| Compound | Space group | Theory | Remark | Result |
|---|---|---|---|---|
| Ca2Zn3Ge | Fmmm | DFT-r2SCAN | - | nearest neighbours (Zn–Ge) 2.54 Å; nearest neighbours (Zn–Zn) 2.54 Å; nearest neighbours (Ca–Zn) 3.13 Å |
| Cd<sub>3</sub>W gate electrode on amorphous SiO<sub>2</sub> | - | r²SCAN with HSE06 band edges | a learned potential made the glass; doubtful | hole barrier 5.482 eV |
| Pt2CdAl | P4/mmm | DFT-HSE06 | doubtful: it includes the strain energy of another functional's geometry | formation energy -0.91 eV/atom |
| Au2S | Cmcm | DFT-r2SCAN | - | electron density of states mass 0.45 m_e; effective density of conduction states at 300 K 7.6e+18 per cm³; distance to the next conduction band 0.62 eV; hole mass 0.74 m_e; hole density of states mass 2.1 m_e; effective density of valence states at 300 K 7.6e+19 per cm³ |